Compound & Symmetry & Method & ρ(300 K) for 8 nm × 8 nm wire [μΩ cm] \\
\hline
ZrZnGa & Cmmm & GGA-PBEsol & 27.3 \\